Calculated properties

r²SCAN predicts that UCuSb2 (P21/m) has a volume of the unit cell (Z = 2) of 187.0 Å³.

r²SCAN+rVV10 predicts that AlPO4 (I-4) has a volume of the conventional unit cell (Z = 2) of 176.9 Å³.

HSE06 gives Be2Nb2O7 (C2/c) a cell volume of 487.1 Å³ and a number of atoms in the cell of 44.

r²SCAN gives RbIn3Sn (I4mm) a unit cell volume of 317.5 Å³ and a number of atoms in the cell of 10.

r²SCAN+rVV10 gives Ge4SeTe3 (Pm) a conventional cell volume of 211.1 Å³ and a number of formula units Z of 1.

PBE0 gives Ba2CoZr3F20 (P1) a volume of the conventional unit cell of 396.5 Å³ and a number of formula units Z of 1.

LDA predicts that Y2AsPO8 (I-4m2) has a unit-cell volume (24 atoms) of 291.6 Å³.

GGA-PBEsol gives Ru3Ir (P3m1) a volume of the conventional unit cell (Z = 3) of 162.0 Å³ and a volume per atom of 13.50 Å³.

r²SCAN+U gives BaFe2TiO6 (Cm) a cell volume of 1906 Å³ and a number of atoms in the cell of 160.

r²SCAN predicts that Mn2Fe3Al4 (P-3m1) has a cell volume (Z = 1) of 117.7 Å³ and a volume per atom of 13.08 Å³.

GGA-PBE predicts that KO4Cl (F-43m) has a unit cell volume (24 atoms) of 444.4 Å³.

MACE-MPA-0 (machine-learned potential) gives Ca2Au2AsSb (P3m1) a volume of the unit cell of 145.2 Å³ and a number of formula units Z of 1.

r²SCAN+U predicts that Y2MoO6 (P2/c) has a unit-cell volume of 446.0 Å³ and a number of atoms in the cell of 36.

r²SCAN predicts that GdNi4As2 (P42/mnm) has a cell volume V (14 atoms) of 196.3 Å³.

rev-vdW-DF2 gives CrVTe4 (P2/m) a conventional cell volume (Z = 1) of 151.4 Å³ and a volume per atom of 25.24 Å³.

r²SCAN gives Ca2Zn2As3 (C2/m) a cell volume of 607.0 Å³ and a number of formula units Z of 4.

PET-OMAD-S (machine-learned potential) predicts that InAsO4 (Cmmm) has a volume of the conventional unit cell of 135.5 Å³ and a number of formula units Z of 2.

SevenNet-0 (machine-learned potential) gives InGa4Al2P7 (R3m) a cell volume V (hexagonal axes) of 906.8 Å³, a number of atoms in the cell of 42 and a volume per atom of 21.59 Å³.

SevenNet-0 (machine-learned potential) predicts that NbV2 (Fd-3m) has a unit cell volume (Z = 8) of 363.4 Å³ and a volume per atom of 15.14 Å³.

GGA-PBE gives TiIr2Al3 (P-3m1) a unit cell volume of 91.15 Å³ and a number of formula units Z of 1.

SCAN gives Ca2SbI (P3m1) a unit-cell volume of 156.5 Å³ and a number of formula units Z of 1.

rigid-ion Morse (force field) gives ZrSnSiGeO8 (Pmmm) a volume of the unit cell of 128.1 Å³ and a number of formula units Z of 1.

GGA-PBE predicts that Ni4SiGe3 (R3) has a conventional cell volume (hexagonal axes) of 308.2 Å³ and a number of formula units Z of 3.

GGA-PBEsol predicts that half-Heusler ZrNiBi has a cell volume V of 237.9 Å³ and a number of atoms in the cell of 12.

r²SCAN+rVV10 predicts that Na3LiNp2Se6 (C2/m) has a volume of the conventional unit cell of 598.8 Å³ and a number of formula units Z of 2.

r²SCAN+rVV10 predicts that HgNi2Se3 (P-3m1) has a cell volume (Z = 2) of 223.8 Å³.

HSE06 gives MgZnPBr (Pna21) a unit cell volume of 465.4 Å³ and a number of formula units Z of 4.

r²SCAN+U gives Ca3Cr2O7 (Cmc21) a unit-cell volume of 541.0 Å³, a number of atoms in the cell of 48 and a volume per atom of 11.27 Å³.

PET-MAD-S 1.6 (machine-learned potential) predicts that PbZnTe2 (R-3m) has a cell volume V (hexagonal axes, Z = 3) of 345.3 Å³.

r²SCAN predicts that Zr2TaTiO8 (C222) has a unit cell volume of 325.2 Å³, a number of formula units Z of 2 and a volume per atom of 13.55 Å³.

r²SCAN gives La2VNiO6 (R-3) (remark: not the ground state) a unit-cell volume (hexagonal axes, 30 atoms) of 353.6 Å³.

r²SCAN predicts that Cu2CdSiS2Te2 (Fmm2) has a unit-cell volume (32 atoms) of 746.0 Å³.